Mg2Pt2Ga [C2/c]
functional: r²SCAN
net transport spin polarization along the majority-spin direction: 0.00 %
lowest Drude plasma frequency in any crystal direction: 3.05 eV
largest plasma energy ħω_p along any direction: 5.29 eV
ρλ product: 24.4 10⁻¹⁶ Ω m²
minimum ρλ over the transport axes: 15.1 10⁻¹⁶ Ω m²
product of bulk resistivity and mean free path along the least favourable axis: 36.0 10⁻¹⁶ Ω m²

Sc3Se2S2 [C2/m]
functional: r2SCAN+rVV10
net transport spin polarization along the majority-spin direction: 0.00 %
vF (rms): 5.40 10⁵ m/s
lowest Drude plasma frequency in any crystal direction: 2.60 eV
ρλ product: 26.7 10⁻¹⁶ Ω m²
minimum ρλ over the transport axes: 18.3 10⁻¹⁶ Ω m²
product of bulk resistivity and mean free path along the least favourable axis: 39.0 10⁻¹⁶ Ω m²

Mg2Ni2Sn [P-3m1]
functional: r2SCAN+rVV10
net transport spin polarization along the majority-spin direction: 0.00 %
vF (rms): 6.70 10⁵ m/s
lowest Drude plasma frequency in any crystal direction: 4.76 eV
ρλ product: 10.0 10⁻¹⁶ Ω m²
minimum ρλ over the transport axes: 8.8 10⁻¹⁶ Ω m²
product of bulk resistivity and mean free path along the least favourable axis: 13.9 10⁻¹⁶ Ω m²

ThFeAl4 [Pmma]
functional: r²SCAN
net transport spin polarization along the majority-spin direction: 0.00 %
lowest Drude plasma frequency in any crystal direction: 1.44 eV
largest plasma energy ħω_p along any direction: 2.06 eV
ρλ product: 52.2 10⁻¹⁶ Ω m²
minimum ρλ over the transport axes: 43.5 10⁻¹⁶ Ω m²
product of bulk resistivity and mean free path along the least favourable axis: 69.7 10⁻¹⁶ Ω m²

Sc3MgNi4 [R-3m]
functional: r²SCAN
net transport spin polarization along the majority-spin direction: 0.00 %
lowest Drude plasma frequency in any crystal direction: 5.42 eV
largest plasma energy ħω_p along any direction: 5.50 eV
ρλ product: 8.9 10⁻¹⁶ Ω m²
minimum ρλ over the transport axes: 8.8 10⁻¹⁶ Ω m²
product of bulk resistivity and mean free path along the least favourable axis: 9.1 10⁻¹⁶ Ω m²

TiWO4 [C2/m]
functional: r2SCAN+rVV10
net transport spin polarization along the majority-spin direction: 0.00 %
vF (rms): 2.13 10⁵ m/s
lowest Drude plasma frequency in any crystal direction: 1.48 eV
ρλ product: 36.5 10⁻¹⁶ Ω m²
minimum ρλ over the transport axes: 27.6 10⁻¹⁶ Ω m²
product of bulk resistivity and mean free path along the least favourable axis: 44.8 10⁻¹⁶ Ω m²

Rh2S [Fm-3m]
functional: r²SCAN
net transport spin polarization along the majority-spin direction: 0.00 %
lowest Drude plasma frequency in any crystal direction: 3.25 eV
largest plasma energy ħω_p along any direction: 3.25 eV
ρλ product: 13.8 10⁻¹⁶ Ω m²
minimum ρλ over the transport axes: 13.8 10⁻¹⁶ Ω m²
product of bulk resistivity and mean free path along the least favourable axis: 13.8 10⁻¹⁶ Ω m²